Calculated properties

Mg3Ni2Ir3B in P-62m
functional: DFT (r2SCAN)
site moments (Ni): 0.53 μB
site moments (Ir): 0.12 μB

MoPd12In3 in P4/mmm
functional: DFT (r2SCAN)
site moments (Mo): 0.60 μB

Sr2MgRuO6 in C2/m
functional: DFT (r2SCAN)
site moments (Ru): 1.07 μB

C10H10CoN4O4 in P2_1/c
functional: r²SCAN+rVV10
site moments (Co): 2.59 μB

La5CuBi3 in P6_3/mcm
functional: r²SCAN+rVV10
site moments (Cu): 0.10 μB
site moments (Bi): -0.04 μB

AlCrSe3 in Pnma
functional: DFT (r2SCAN)
site moments (Cr): 2.95 μB

Y6TiBi2 in P-62m
functional: r²SCAN+rVV10
site moments (Ti): 1.44 μB

SrAgRu2O8 in C2/m
functional: DFT (r2SCAN)
site moments (Ag): -0.03 μB
site moments (Ru): 0.60 μB

CrVMoO6 in P4_2nm
functional: r²SCAN+U
site moments (Cr): 2.39 μB
site moments (V): 0.93 μB
site moments (Mo): 0.64 μB

NaCrVCl6 in P-31c
functional: r²SCAN+U
site moments (Cr): 2.83 μB
site moments (V): 2.46 μB

Ta3CrAl2C2 in P3m1
functional: DFT (r2SCAN)
site moments (Cr): 2.01 μB

ZrTiZn4 in F-43m
functional: DFT (r2SCAN)
site moments (Zr): 0.49 μB
site moments (Ti): 1.36 μB